DFT results

[PBEsol+DMFT at 600 K with a fixed double counting] Mn3Pd [P4/mmm, No. 123]: minimum of the magnetic-ion character at the VBM and at the CBM (DMFT, 0 if gapless or if the gap is set by a wide band) = 0.00 %, mean long-time local moment on manganese in dynamical mean-field theory = 3.60 μB
[PBEsol+DMFT at 600 K with U = 6.6 eV, J = 0.41 eV and a fixed double counting] Fe5B6 [Cmmm, No. 65], u: 6.6, j: 0.41, double counting: fixed, bands: pbesol, kelvin: 600: minimum of the magnetic-ion character at the VBM and at the CBM (DMFT, 0 if gapless or if the gap is set by a wide band) = 0.00 %
[r2SCAN+DMFT at 600 K with a fixed double counting] Cu3Co3Se8 [R-3m, No. 166]: minimum of the magnetic-ion character at the VBM and at the CBM (DMFT, 0 if gapless or if the gap is set by a wide band) = 0.00 %
[r2SCAN+DMFT at 600 K with a fixed double counting] Mg2Fe3Ga [P63/mmc, No. 194], double counting: fixed, bands: r2scan, kelvin: 600: minimum of the magnetic-ion character at the VBM and at the CBM (DMFT, 0 if gapless or if the gap is set by a wide band) = 0.00 %
[r2SCAN+DMFT at 600 K with a fixed double counting] Ti4MnRu3 [P4/mmm, No. 123]: minimum of the magnetic-ion character at the VBM and at the CBM (DMFT, 0 if gapless or if the gap is set by a wide band) = 0.00 %
[PBEsol+DMFT at 600 K with U = 3.1 eV, J = 0.48 eV and a fixed double counting] V5Ge4 [Pnma], u: 3.1, j: 0.48, double counting: fixed, bands: pbesol, kelvin: 600: minimum of the magnetic-ion character at the VBM and at the CBM (DMFT, 0 if gapless or if the gap is set by a wide band) = 0.00 %
[r2SCAN+DMFT at 600 K with a fixed double counting] CsCl-type CoGa: minimum of the magnetic-ion character at the VBM and at the CBM (DMFT, 0 if gapless or if the gap is set by a wide band) = 0.00 %
[PBEsol+DMFT at 600 K with J = 0.63 eV and a fixed double counting] Sc2VCr2Ge4 [Pnma, No. 62], j: 0.63, double counting: fixed, bands: pbesol, kelvin: 600: minimum of the magnetic-ion character at the VBM and at the CBM (DMFT, 0 if gapless or if the gap is set by a wide band) = 0.00 %